Q: What does DFT-r2SCAN give for SrMgIr2Ga2 (P-3m1)?
A: The energy above the ground-state hull is 23 meV per atom, the cohesive energy Ec is 4.48 eV per atom, the Fermi-level density of states is 0.32 per eV per atom, the bare Sommerfeld coefficient is 4.56 mJ/(mol K²), the volumetric mass density is 8.98 g/cm^3 and the SOC-corrected formation energy is -0.561 eV per atom.